[SCAN] O4SiSn (space group Cmmm, no. 65), at p = 15 GPa: computed smallest valence-to-conduction band gap at the same k-point = 3.638 eV
[OFR2] AuKSe2Te (space group C2/c, no. 15): computed smallest valence-to-conduction band gap at the same k-point = 1.184 eV
[HSE06 hybrid DFT] CaMgS2 (space group P4/mmm, no. 123): computed smallest valence-to-conduction band gap at the same k-point = 3.287 eV
[mBJ] HI2Sc (space group R3m, no. 160), shear strain of +4.5% between the [1-100] and [0001] directions: computed smallest valence-to-conduction band gap at the same k-point = 2.773 eV